DFT results

At the DFT (r2SCAN) level, LaCrC2 (space group P63/mmc) shows a unit-cell volume (Z = 2) of 107.6 Å³.

According to DFT (r2SCAN), Lu3Hf2N5 (space group I4/mmm) has a unit cell volume of 248.6 Å³ and a number of formula units Z of 2.

According to DFT (PBEsol), the barium zirconium oxide Ba2Zr2O5 (space group P4/mmm) has a unit cell volume (9 atoms) of 143.1 Å³ and a volume per atom of 15.90 Å³.

According to PET-OMat-S (machine-learned potential), NaCaBi intermetallic (space group F-43m) has a cell volume V of 428.8 Å³, a number of formula units Z of 4 and a volume per atom of 35.73 Å³.

At the DFT (r2SCAN) level, the platinum germanide PtGe2 (space group Pnnm) shows a unit-cell volume (6 atoms) of 106.4 Å³ and a volume per atom of 17.73 Å³.

According to DFT (r2SCAN), the tin titanium bromide SnTiBr6 (space group Fm-3m) has a cell volume V (Z = 4) of 1280 Å³.

According to DFT-LDA, AgSrAs (space group P4/nmm) has a unit-cell volume of 136.6 Å³ and a number of atoms in the cell of 6.

At the EAM (force field) level, PdAg intermetallic (space group Pmmn) shows a unit-cell volume of 63.08 Å³ and a number of formula units Z of 2.

At the PET-OMAD-S (machine-learned potential) level, ScInN2 (space group Pmmn) shows a unit cell volume of 94.79 Å³ and a number of formula units Z of 2.

According to DFT (PBEsol), the magnesium copper indium telluride MgCuInTe3 (space group Cm) has a unit cell volume (Z = 2) of 369.9 Å³.

According to PET-MAD-S 1.6 (machine-learned potential), the tantalum tungsten carbide TaWC2 (space group P3m1) has a cell volume of 53.52 Å³ and a number of atoms in the cell of 4.

According to DFT (PBE), the tungsten chromium rhenium oxide W2CrReO12 (space group I4/mmm) has a volume of the conventional unit cell (32 atoms) of 431.7 Å³ and a volume per atom of 13.49 Å³.